Computed values

With DFT (r2SCAN), we obtain for K3NiO3 [P21/m] a unit cell volume (Z = 2) of 277.2 Å³. With DFT (r2SCAN), we obtain for LiNbOsSn [F-43m] a unit cell volume (16 atoms) of 253.7 Å³. Calculations on potassium hexafluorohafnate [C2/c] with DFT (r2SCAN) yield a volume of the unit cell of 512.6 Å³ and a number of atoms in the cell of 36. Calculations on hexagonal close-packed ruthenium with GFN1-xTB (tight binding) yield a unit cell volume (2 atoms) of 28.10 Å³. With DFT-PBEsol, we obtain for HfCuSn [P4/nmm] a unit cell volume (Z = 2) of 109.3 Å³ and a volume per atom of 18.22 Å³. Calculations on Ca3AsN [Imma] with r2SCAN+rVV10 yield a cell volume V (Z = 4) of 422.0 Å³. With MS2, we obtain for LiHfIrSi [F-43m] a volume of the conventional unit cell (16 atoms) of 230.0 Å³ and a volume per atom of 14.37 Å³. With revPBE+D3, we obtain for trigonal Se [P3221] a conventional cell volume of 81.24 Å³, a number of atoms in the cell of 3 and a volume per atom of 27.08 Å³.